Calculations on tetragonal MgBeSi2P4 [I-4] with PET-OMat-S (machine-learned potential) yield a volume of the unit cell (Z = 2) of 303.9 Å³ and a volume per atom of 19.00 Å³. With r2SCAN meta-GGA, we obtain for rhombohedral LaLuSe2 [R-3m] a volume of the unit cell (hexagonal axes, Z = 3) of 301.7 Å³ and a volume per atom of 25.14 Å³. Calculations on monoclinic Y2HfS5 [C2/c] with r2SCAN meta-GGA yield a volume of the unit cell (Z = 4) of 793.3 Å³ and a volume per atom of 24.79 Å³. Calculations on rhombohedral In4AlAsSb4 [R3m] with GGA-PBE yield a volume of the unit cell (hexagonal axes, 30 atoms) of 1014 Å³. With r2SCAN meta-GGA, we obtain for orthorhombic PbSbO2Cl [Cmcm] a volume of the unit cell of 379.7 Å³ and a number of formula units Z of 4. Calculations on Mg5VO6 [P4/mmm] with r2SCAN+U yield a volume of the unit cell of 113.5 Å³ and a number of atoms in the cell of 12. Calculations on trigonal Ca6Sn2O [P-3m1] with GGA-PBEsol yield a volume of the unit cell (Z = 1) of 230.4 Å³ and a volume per atom of 25.60 Å³. Calculations on K4Cu3Cl8 [I4/mmm] with r2SCAN+rVV10 yield a volume of the unit cell (30 atoms) of 789.0 Å³.